Computed values

compound & symmetry & functional & G$_{Hill}$ [GPa] & Young's modulus (Voigt–Reuss–Hill average) [GPa] & frequency of the highest optical mode at Γ in the computed cell [1/cm] & enthalpy of mixing ΔH$_{mix}$ from the I-42m end members NaCd$_{2}$InS$_{4}$ and NaCd$_{2}$InSe$_{4}$ [meV atom⁻¹] & Poisson's ratio (Voigt–Reuss–Hill average) & longitudinal sound velocity v$_{l}$ (polycrystalline) [km s⁻¹] \\
\hline
NaCd$_{2}$InSeS$_{3}$ & Cm & PET-MAD-S 1.6 (machine-learned potential) & 11.66 & 32.24 & 311.8 & 0.649 & 0.382 & 3.825 \\